First-principles data

Crystal & Symmetry & Functional & Result \\
\hline
tetragonal AuCsCl$_{3}$ perovskite & I4/mmm & rev-vdW-DF2 & unit cell volume 593.2 Å³; number of formula units Z 4; volume per atom 29.66 Å³ \\
CoIr$_{2}$Sc$_{3}$ & P$\bar{3}$m1 & MACE-MPA-0 (machine-learned potential) & conventional cell volume (Z = 2) 197.0 Å³; volume per atom 16.42 Å³ \\
Mg2InVO6 & R3 & WC & unit cell volume (hexagonal axes, Z = 3) 323.9 Å³ \\
AlGa3O6 & Cm & MACE-MPA-0+D3(BJ) (machine-learned potential) & volume of the unit cell (20 atoms) 206.8 Å³ \\
Ag$_{2}$NiPd$_{3}$V$_{6}$ & C2/m & r2SCAN+rVV10 & unit cell volume (Z = 2) 330.5 Å³ \\
Ge$_{13}$C$_{3}$ & Cm & PBEsol & unit cell volume 586.8 Å³; number of formula units Z 2; volume per atom 18.34 Å³ \\
RuPdCaGe$_{2}$ & I$\bar{4}$m2 & r2SCAN & unit cell volume 181.6 Å³; number of formula units Z 2 \\
HfCdMgGeO$_{6}$ & R3 & SevenNet-0 (machine-learned potential) & volume of the conventional unit cell (hexagonal axes) 341.8 Å³; number of atoms in the cell 30 \\
In4N3Sb & Pmm2 & HSE06 & volume of the unit cell 151.7 Å³; number of atoms in the cell 8; volume per atom 18.96 Å³ \\
SnNb$_{2}$Sb$_{3}$ & Cm & r2SCAN+rVV10 & volume of the conventional unit cell 272.2 Å³; number of formula units Z 2 \\
Sc$_{2}$Cu$_{2}$Sr$_{3}$O$_{5}$S$_{2}$ & I4/mmm & BLYP & unit-cell volume (Z = 2) 458.1 Å³ \\
InAgSiTe$_{4}$ & I$\bar{4}$ & r2SCAN & volume of the conventional unit cell 455.6 Å³; number of atoms in the cell 14; volume per atom 32.54 Å³ \\
WN & P6$_{3}$/mmc & PET-OMat-S (machine-learned potential) & unit-cell volume 82.40 Å³; number of formula units Z 4 \\
TiP$_{2}$O$_{6}$F$_{2}$ & P$\bar{3}$m1 & r2SCAN+rVV10 & cell volume (Z = 1) 137.4 Å³ \\
CaLa2MnO6 & R-3 & r2SCAN & unit cell volume (hexagonal axes) 390.4 Å³; number of formula units Z 3; volume per atom 13.01 Å³ \\
VTi$_{4}$O$_{5}$ & C2/m & r2SCAN & unit cell volume (Z = 2) 213.0 Å³ \\